DFT results

r2SCAN+rVV10 predicts that FrCuCl3 (C2/c) has an energy separation to the next valence band of the same spin of 0.03 eV.